Calculated properties

La2BaO2F4 (I4/mmm) by r²SCAN, quasi-harmonic to first order, at constant pressure, with the electrons' part, if any -> heat capacity at constant pressure at 300 K by r2SCAN 206.1 J/(mol K)
Sr-Mg-Ni-Sn compound Sr2MgNi4Sn3 (P-4m2) by DFT (r2SCAN) -> energy above hull 77 meV/atom, cohesive energy 3.71 eV/atom, states at Fermi level 0.65 per eV per atom, unenhanced Sommerfeld coefficient 15.4 mJ/(mol K²), density 6.38 g/cm³, formation energy with spin-orbit coupling -0.345 eV/atom
Ti5Sb (Cmmm) by DFT (r2SCAN) -> energy above hull 29 meV/atom, cohesive energy 4.59 eV/atom, states at Fermi level 0.89 per eV per atom, unenhanced Sommerfeld coefficient 12.60 mJ/(mol K²), density 5.61 g/cm³, formation energy with spin-orbit coupling -0.265 eV/atom
Ca-Au-Sn compound Ca3Au4Sn (R-3m) by DFT (r2SCAN) -> energy above hull 85 meV/atom, cohesive energy 3.62 eV/atom, states at Fermi level 0.43 per eV per atom, unenhanced Sommerfeld coefficient 8.16 mJ/(mol K²), density 9.44 g/cm³, formation energy with spin-orbit coupling -0.715 eV/atom